Simulation summary

| Crystal | Symmetry | Theory | Result |
|---|---|---|---|
| K2CuVSe4 | Fddd | r2SCAN+rVV10 shifted to the HSE06 gap | n∞ 2.49; high-frequency dielectric constant 6.20; refractive index at 589 nm 3.09; birefringence Δn at long wavelengths 0.271; 589 nm birefringence 0.591; direct absorption edge (α = 1 μm⁻¹) 2.15 eV |
| CaScAu₄Zn₂ intermetallic | #166 | r²SCAN | free-carrier plasma frequency 5.56 eV; rms Fermi velocity ⟨v_F²⟩^(1/2) 6.97 ×10⁵ m/s; resistivity–mean free path product (ρλ) 12.0 ×10⁻¹⁶ Ω m²; ħω_p,min 3.81 eV; ωp,max 6.26 eV; product of bulk resistivity and mean free path (ρ0λ) along the optimal axis 9.69 ×10⁻¹⁶ Ω m² |
| BiI2F | Immm | r2SCAN+rVV10 shifted to the HSE06 gap | n∞ 2.43; high-frequency dielectric constant 5.92; refractive index at 589 nm 2.67; birefringence Δn at long wavelengths 0.820; 589 nm birefringence 1.094; νd 7.3 |
| Ca4Rh2CuZn | P-6m2 | r2SCAN+rVV10 | unscreened intraband plasma energy 3.40 eV; smallest eigenvalue of the unscreened plasma frequency tensor 3.25 eV; ħω of the lowest plasmon 8.92 eV; −ε′/ε″ (633 nm) 0.23; solar absorptivity of the opaque material 43 %; visible transmittance T_vis at a film thickness of 10 nm 37 % |